First-principles data

Calculations on Sr2ZnTe2F2 (P-4m2, #115) with WC yield a unit-cell volume of 163.5 Å³, a number of atoms in the cell of 7 and a volume per atom of 23.35 Å³.
With r²SCAN, we obtain for LuNi4As (Cmmm, #65) a unit-cell volume of 160.3 Å³ and a number of atoms in the cell of 12.